Ag$_{7}$Te$_{2}$S$_{2}$ [#12] by DFT (r2SCAN) → ρλ figure of merit along the worst transport axis 57.3 ×10⁻¹⁶ Ω m²
Mg$_{3}$RhPd$_{2}$ [#123] by DFT (r2SCAN) → ρλ figure of merit along the worst transport axis 16.9 ×10⁻¹⁶ Ω m²
Pd$_{5}$In$_{6}$ [#71] by DFT (r2SCAN) → ρλ figure of merit along the worst transport axis 18.9 ×10⁻¹⁶ Ω m²
Sr$_{4}$Ag$_{2}$O [#139] by DFT (r2SCAN) → ρλ figure of merit along the worst transport axis 63.7 ×10⁻¹⁶ Ω m²